DFT results

PET-OMat-S (machine-learned potential) gives Al1 Cr4 N3 in #194 a cell volume (Z = 2) of 160.7 Å³.
r2SCAN predicts that erbium niobate in #36 has a unit-cell volume (Z = 4) of 312.0 Å³.
PET-OMAD-S (machine-learned potential) predicts that Au2 Zr1 in #139 has a volume of the unit cell (Z = 2) of 109.3 Å³.
r2SCAN gives Si3 V4 Zn1 in #140 a unit-cell volume (Z = 4) of 418.9 Å³.